formula & symmetry & system & theory & result \\
\hline
Ba$_3$MgO$_9$Sb$_2$ & P-3m1, No. 164 & - & r²SCAN & Sb–O nearest-neighbor distance 1.95 Å; Mg–O nearest-neighbor distance 2.12 Å; Ba–O nearest-neighbor distance 2.86 Å \\
Al$_3$Hf$_2$W & R-3m, No. 166 & - & PET-OMAD-S (machine-learned potential) & frequency of the lowest Γ-point optical mode (negative values denote imaginary frequencies) 86.32 cm^-1 \\
LiCoS4 & P21/c & - & r²SCAN & E_above_hull 0.0 meV/atom; E$_{coh}$ per atom 3.65 eV per atom; calculated density 3.40 g/cm^3 \\
MgNb$_2$O$_6$ & Pbcn, No. 60 & Nb$_\text{Mg}$ & DD-RSH-CAM & charge-state transition level (+2/+3) referenced to the VBM 4.02 eV; charge-state transition level (+2/+3) under the CBM 2.51 eV; charge-state transition level (+1/+2) referenced to the VBM 4.61 eV; charge-state transition level (+1/+2) under the CBM 1.92 eV; charge-state transition level (0/+1) referenced to the VBM 4.96 eV; charge-state transition level (0/+1) under the CBM 1.57 eV \\
Au$_2$BaGa$_2$Hf & P-6m2, No. 187 & - & r²SCAN & rigidity modulus 39.4 GPa; modulus of elasticity 102 GPa; lateral contraction ratio ν 0.29; calculated density 10.3 g/cm^3; bulk modulus −V(∂P/∂V) 78.4 GPa; universal anisotropy factor A$_U$ 0.65 \\
A-type O$_3$Tb$_2$ & - & - & r²SCAN & conduction-band effective mass parallel to the ab plane 0.74 m₀; electron effective mass along [001] 1.0 m₀ \\
Ga$_2$Se$_5$ & I4/m, No. 87 & p-type carriers & HSE06 with spin–orbit coupling & thermoelectric power at 600 K and a carrier density of 1e+18 cm⁻³ 731 μV K⁻¹; thermoelectric power at 600 K and a carrier density of 1e+19 cm⁻³ 532 μV K⁻¹; thermoelectric power at 600 K and a carrier density of 1e+20 cm⁻³ 334 μV K⁻¹; thermoelectric power at 600 K and a carrier density of 1e+21 cm⁻³ 138 μV K⁻¹ \\
MoSeTe/Mo$_x$W$_{1-x}$Se$_2$ (x = 0.5) bilayer & - & - & HSE06 with r²SCAN's spin-orbit shift & calculated band gap of the bottom layer 1.759 eV; calculated band gap of the top layer 1.592 eV \\
CoPdGe & Cmcm & double counting: fixed, bands: pbesol, kelvin: 600 & PBEsol+DMFT at 600 K with a fixed double counting, paramagnetic & DMFT gap in the paramagnetic phase 0.0 eV; correlation-induced mass enhancement calculated with DMFT 2.09; γ per formula unit (DMFT) 19.3 mJ/(mol K²); largest long-time local moment (z component, paramagnetic DMFT) 0.60 Bohr magnetons; highest DMFT-calculated instantaneous local moment along the quantization axis 1.47 Bohr magnetons \\
Heusler AlFe$_2$V & - & +1% biaxial strain in the (001) plane & r²SCAN & frequency of the lowest Γ-point optical mode (negative values denote imaginary frequencies) 244.6 cm^-1 \\
BiGaO$_6$Te & P312, No. 149 & - & r²SCAN & elastic tensor component C$_{11}$ 279 GPa; elastic tensor component C$_{12}$ 130 GPa; elastic tensor component C$_{13}$ 98.5 GPa; elastic tensor component C$_{33}$ 186 GPa; elastic tensor component C$_{44}$ 74.6 GPa; elastic tensor component C$_{15}$ 27.7 GPa \\
Au$_2$Ba$_3$ & P-3m1, No. 164 & - & r²SCAN & average net Bader charge per Ba atom 1.09 e; average net Bader charge per Au atom -1.64 e \\